Calculated properties

With DFT (r2SCAN), we obtain for the point defect Va_Ba^0 in Ba3Ca2Si2N6 [C2/c, monoclinic] (8f site at (0.06, 0.24, 0.99), Ba-rich conditions) an E_f (unrelaxed) of 5.64 eV and a ΔM_tot of 2 μB. Calculations on a neutral Mg vacancy in MgMnGe [P4/nmm] (Mg-rich) with DFT (r2SCAN) yield an E_f (unrelaxed) of 1.73 eV and a ΔM_tot of 0.0 μB. Calculations on the point defect Va_Mo^0 in powellite (CaMoO4) (molybdenum-rich environment) with DFT (r2SCAN) yield an E_f (unrelaxed) of 18.17 eV and a ΔM_tot of 2 μB. With DFT (r2SCAN), we obtain for the point defect Va_U^0 in UCrB4 [Pbam, orthorhombic] (uranium-rich environment) an E_f (unrelaxed) of 4.48 eV and a ΔM_tot of 0.6 μB. Calculations on a neutral Sc vacancy in Sc2Fe3Si5 [P4/mnc] (Sc-rich) with DFT (r2SCAN) yield an E_f (unrelaxed) of 3.92 eV and a ΔM_tot of 1.8 μB. Calculations on the point defect Va_Ag^0 in L21 YAg2In (silver-rich environment) with DFT (r2SCAN) yield an E_f (unrelaxed) of 0.63 eV and a ΔM_tot of 0.0 μB. With DFT (r2SCAN), we obtain for the point defect Va_Zr^0 in Sc2ZrN2 [Immm, orthorhombic] (zirconium-rich environment) an E_f (unrelaxed) of 4.43 eV and a ΔM_tot of 0.0 μB. With DFT (r2SCAN), we obtain for the point defect Va_Zn^0 in Ca2CuZn2P3 [P6_3/mmc, hexagonal] (zinc-rich environment) an E_f (unrelaxed) of 1.48 eV and a ΔM_tot of 0.0 μB. Calculations on a neutral Sr vacancy in SrNi4Sn2 [I4/mcm] (Sr-rich) with DFT (r2SCAN) yield an E_f (unrelaxed) of 2.87 eV and a ΔM_tot of 0.0 μB. Calculations on the point defect Va_F^0 in SrSbF5 [Pbcm, orthorhombic] (4d site (0.08, 0.21, 0.25), under F-rich conditions) with DFT (r2SCAN) yield an E_f (unrelaxed) of 5.38 eV and a ΔM_tot of 1 μB. With DFT (r2SCAN), we obtain for the point defect Va_B^0 in Mg2Rh5GaB2 [P4/mbm, tetragonal] (boron-rich environment) an E_f (unrelaxed) of 2.07 eV and a ΔM_tot of 0.0 μB. Calculations on a neutral Ca vacancy in Ba2CaPd3O6 [Fmmm] (Ca-rich) with DFT (r2SCAN) yield an E_f (unrelaxed) of 7.71 eV and a ΔM_tot of 2 μB. With r2SCAN+rVV10, we obtain for the point defect Va_Te^0 in Cu3Ga3Te4Se2 [C2, monoclinic] (4c site (0.08, 0.75, 0.09), under Te-rich conditions) an E_f (unrelaxed) of 3.69 eV and a ΔM_tot of 0.0 μB. With DFT (r2SCAN), we obtain for a neutral I vacancy in Li4Al3Ge3O12I [P-43n] (I-rich) an E_f (unrelaxed) of 3.86 eV. Calculations on the point defect Va_As^0 in CdZnSi2As4 [I-4, tetragonal] (arsenic-rich environment) with DFT (r2SCAN) yield an E_f (unrelaxed) of 3.35 eV. With DFT (r2SCAN), we obtain for the point defect Va_Ti^0 in Ba3SrTi4O12 [I4mm, tetragonal] (titanium-rich environment) an E_f (unrelaxed) of 17.20 eV and a ΔM_tot of 2 μB.